First-principles data

According to DFT (r2SCAN), BCl2KO3Zn2 (R32, No. 155) (at a temperature of 300 K) has an isochoric heat capacity Cv of 1.55 MJ/(m³ K).

At the DFT (r2SCAN) level, Ga2IrTi5 (I4/mmm, No. 139) shows a worst-axis ρ_0λ of 25.7 ×10⁻¹⁶ Ω m².

At the DFT (PBEsol) level, GaGeInN4Zn (Pm, No. 6) shows a DOS near E_F (about ±0.2 eV) of 0.021 states/eV per atom.

According to r²SCAN+rVV10, Sc(OH)I2·5H2O (P-1) has a single-crystal elastic constant C44 of 9.2 GPa, a single-crystal elastic constant C55 of 9.5 GPa, a single-crystal elastic constant C66 of 6.4 GPa, a single-crystal elastic constant C14 of 0.8 GPa, a single-crystal elastic constant C15 of -5.4 GPa and a single-crystal elastic constant C16 of 3.2 GPa.

At the DFT (r2SCAN) level, Co3Ga2Ho (P6/mmm, No. 191) shows a maximum atomic-sphere spin moment excluding 4f moments of 1.85 μB.

At the DFT (r2SCAN) level, Ga2LaNi5 (Immm, No. 71) shows an unscreened Drude plasma frequency ħω_p of 3.86 eV, a minimum principal-axis bare plasma energy ħω_p,min of 3.11 eV, a lowest plasmon energy of 14.22 eV, a −Re(ε)/Im(ε) at a wavelength of 633 nm of 0.47, an absorptance averaged over the solar spectrum in the opaque limit of 37 % and a luminous transmittance of a 10 nm thick film of 25 %.

At the DFT (r2SCAN) level, FeNi2Pd6 (Fmmm, No. 69) shows a single-crystal elastic constant C11 of 249 GPa, a single-crystal elastic constant C12 of 159 GPa, a single-crystal elastic constant C13 of 141 GPa, a single-crystal elastic constant C22 of 238 GPa, a single-crystal elastic constant C23 of 160 GPa and a single-crystal elastic constant C33 of 249 GPa.

According to AM05, Mo3Nb2Ta4 (P-3m1, No. 164) (using the Nb2W4Mo3 cell parameters) has a DOS near E_F (about ±0.2 eV) of 0.844 states/eV per atom.

According to r²SCAN+rVV10, PtTeO3 (P21/m) has a ρ_calc of 7.909 g/cm³, an avg. NN distance r_NN of 1.932 angstrom, an a of 4.013 angstrom, a b of 6.524 angstrom, a cell parameter along the c axis of 6.042 angstrom and a lattice angle β of the conventional cell of 100.3 °.

At the r²SCAN with HSE06 band edges level, a vacancy on the O sublattice in BCa3O3Sb (P6_3/mmc, No. 194) shows a photoluminescence linewidth at 300 K for recombination of a conduction-band electron with the defect in charge state +1 of 0.67 eV.

According to r²SCAN+U, Co2O7Pt2 (Fd-3m, No. 227) has a phonon free energy F_ph(50 K) of 69 meV atom⁻¹, a phonon free energy F_ph(100 K) of 68 meV atom⁻¹, a phonon free energy F_ph(200 K) of 59 meV atom⁻¹, a phonon free energy F_ph(298 K) of 43 meV atom⁻¹, a phonon free energy F_ph(600 K) of -41 meV atom⁻¹ and a phonon free energy F_ph(1000 K) of -208 meV atom⁻¹.

At the GLLB-SC level, NOP (I2_12_12_1, No. 24) ((010)-plane biaxial strain: +1%) shows a calculated direct gap E_g,dir of 8.643 eV.